At the r2SCAN+U+rVV10 level, KCoMoCl6 in C2 shows a hole mass (at 11° from a) of 2.5 m_e, a hole mass (along b) of 3.9 m_e and a hole mass (at 11° from the normal to the ab plane) of 4.8 m_e.